Calculated properties

* TiPtCu in P4/nmm: HISS computed energy gap 0.00 eV
* RbAgZrTe2S in P21/m: r2SCAN+rVV10 electric field gradient V_zz at Zr -3.80 ×10²¹ V/m², η_Q(Zr) 0.93, absolute value of eQV_zz/h at the zirconium nucleus 16.2 MHz, highest zero-field quadrupole resonance frequency of the Zr nuclei 4.32 MHz, electric field gradient V_zz at S -1.96 ×10²¹ V/m², η_Q(S) 0.10